DFT results

Within MACE-MPA-0 (machine-learned potential), delta-Pd2Al3 is found to have a volume of the unit cell of 80.92 Å³, a number of formula units Z of 1 and a volume per atom of 16.18 Å³.

Within DFT-PBEsol, LuCuGe (space group #62) is found to have a volume of the unit cell (Z = 4) of 204.6 Å³.

perovskite barium tin oxide was studied in r2SCAN+D3(BJ), where its volume of the unit cell equals 70.36 Å³ and its number of formula units Z equals 1.

Within DFT-r2SCAN, FeAsSe (space group #31) is found to have a volume of the unit cell (6 atoms) of 97.56 Å³.

Within r2SCAN+rVV10, ZrBr (space group P-3m1) is found to have a volume of the unit cell (Z = 2) of 98.60 Å³ and a volume per atom of 24.65 Å³.

ZrIrGa5 (space group #123) was studied in DFT-r2SCAN, where its volume of the unit cell equals 119.1 Å³, its number of atoms in the cell equals 7 and its volume per atom equals 17.01 Å³.

VPd (space group P4/mmm) was studied in optB86b-vdW, where its volume of the unit cell equals 27.70 Å³ and its number of formula units Z equals 1.

Mg2HfGeO6 (space group #146) was studied in DFT-PBE, where its volume of the unit cell (hexagonal axes) equals 325.4 Å³, its number of formula units Z equals 3 and its volume per atom equals 10.85 Å³.

Within DFT-r2SCAN, MoMn2 (space group #227) is found to have a volume of the unit cell of 328.6 Å³ and a number of formula units Z of 8.

ScRhNiZn (space group #216) was studied in HSEsol, where its volume of the unit cell (Z = 4) equals 220.4 Å³.

SnSi7C8 (space group #156) was studied in DFT-PBE, where its volume of the unit cell equals 178.9 Å³ and its number of formula units Z equals 1.

calcium pyrovanadate (Ca2V2O7) (space group #92) was studied in DFT-r2SCAN, where its volume of the unit cell (44 atoms) equals 601.0 Å³.